Computed values

At the TASK level, NpOSe in No. 129 shows a total magnetic moment of 3.00 μB per formula unit.
At the r²SCAN level, YAgCr3O8 in No. 156 (remark: another spin order may be lower) shows a total magnetic moment per formula unit of 5.99 μB.
At the r²SCAN level, Ti8CrGe2 in No. 71 shows a magnetic moment of 0.00 μB/formula unit.
At the r²SCAN level, RbInSn2Te6 in No. 1 shows a total spin moment of 0.00 μB/formula unit.